Computed values

[r2SCAN+U] Ba₃O₈Ti₃ (space group #2): C11 = 275 GPa, C12 = 80.3 GPa, C13 = 84.6 GPa, C22 = 226 GPa, C23 = 75.7 GPa, C33 = 251 GPa
[DFT (r2SCAN)] CaMg5Au2 (space group Immm): C11 = 53.8 GPa, C12 = 38.3 GPa, C13 = 45.6 GPa, C22 = 97.7 GPa, C23 = 30.9 GPa, C33 = 74.6 GPa
[DFT (r2SCAN)] Au₄CrZn₃ (space group #166): C11 = 186 GPa, C12 = 113 GPa, C13 = 95.1 GPa, C33 = 189 GPa, C44 = 20.6 GPa, C14 = -20.7 GPa
[r2SCAN+U] AlCrMnO₄ spinel (space group #74): C11 = 302 GPa, C12 = 103 GPa, C13 = 143 GPa, C22 = 334 GPa, C23 = 173 GPa, C33 = 264 GPa